DFT results

[HSE06 hybrid DFT] Al₂O₃ in Pna2₁, Gd replacing Al (Gd_Al), site 4a at 0.17 0.03 0 (remark: 4f levels left out): transition level above valence band (+1/0) = 0.66 eV, transition level below conduction band (+1/0) = 6.34 eV